| Compound | Space group | Method | Remark | Result |
|---|---|---|---|---|
| beryllonite (BeNaO₄P) | - | RPBE | - | unit cell volume 976.1 Å³; number of atoms in the cell 84 |
| Eu₂NO₃P | P2₁/m, No. 11 | r2SCAN+rVV10 | - | unit cell volume (Z = 2) 192.5 Å³ |
| Pt4SiPb3 | Pm | PET-MAD-S 1.6 (machine-learned potential) | doubtful: it relaxed to a cell whose proportions differ from the given one's by over 8% | unit cell volume (8 atoms) 166.1 Å³ |
| lacunar spinel GaSe₈Ta₄ | - | r2SCAN | - | unit cell volume (52 atoms) 1138 Å³ |
| Mg4CoPd2Ag | R-3m | PET-OMat-S (machine-learned potential) | not the ground state | unit cell volume (hexagonal axes) 389.4 Å³; number of atoms in the cell 24 |
| Ca₂MgO₆W | R3, No. 146 | LDA | - | unit cell volume (hexagonal axes, Z = 3) 337.2 Å³; volume per atom 11.24 Å³ |
| C₄NbV₅ | P4/m, No. 83 | SevenNet-l3i5 (machine-learned potential) | - | unit cell volume 98.92 Å³; number of atoms in the cell 10 |
| Ga₂GeMgN₄ | I-42m, No. 121 | PBEsol | - | unit cell volume (Z = 2) 184.6 Å³ |
| Mg₂Pb | Fm-3m, No. 225 | BLYP | - | unit cell volume (12 atoms) 343.8 Å³ |
| SbS2 | C2/m | HSE06+D3(BJ) | - | unit cell volume 259.4 Å³; number of atoms in the cell 12; volume per atom 21.61 Å³ |
| AlIn₂N₄Sc | I-4m2, No. 119 | MACE-MPA-0 (machine-learned potential) | - | unit cell volume 185.5 Å³; number of formula units Z 2 |
| CH2ClI | Pna21 | r2SCAN+rVV10 | - | unit cell volume (Z = 8) 772.8 Å³; volume per atom 19.32 Å³ |
| In₃Pt₂ | P-3m1, No. 164 | r2SCAN | - | unit cell volume (Z = 1) 100.5 Å³ |
| monoclinic NiP₂ | C2/c, No. 15 | AM05 | - | unit cell volume 169.8 Å³; number of atoms in the cell 12; volume per atom 14.15 Å³ |
| LiNa₂Ni₃O₆ | P-1, No. 2 | r2SCAN+U+rVV10 | - | unit cell volume (Z = 1) 111.6 Å³ |
| Au3TaTe4 | P-43m | r2SCAN+rVV10 | - | unit cell volume 239.7 Å³; number of formula units Z 1; volume per atom 29.96 Å³ |
| BGa₂InN₄ | R3m, No. 160 | PBEsol | - | unit cell volume (hexagonal axes, 24 atoms) 263.1 Å³; volume per atom 10.96 Å³ |
| AsGa₄P₃ | R-3m, No. 166 | SCAN+rVV10 | - | unit cell volume (hexagonal axes) 411.8 Å³; number of atoms in the cell 24 |
| SrCrTcO6 | P312 | r2SCAN | - | unit cell volume (Z = 1) 119.4 Å³ |
| AgLiNb₂O₆ | R3, No. 146 | optB88-vdW | - | unit cell volume (hexagonal axes, Z = 3) 358.5 Å³ |
| Cd₂Hg₈SSe₃Te₆ | Pm, No. 6 | PBEsol | - | unit cell volume (20 atoms) 637.4 Å³; volume per atom 31.87 Å³ |
| CuHfPd₂ | I4/mmm, No. 139 | r2SCAN | - | unit cell volume 122.0 Å³; number of atoms in the cell 8 |
| beta-FeSe | P4/nmm | BEEF-vdW | - | unit cell volume (Z = 2) 90.44 Å³ |
| Co₄GeSi | Pmc2₁, No. 26 | r2SCAN | doubtful | unit cell volume 130.7 Å³; number of formula units Z 2 |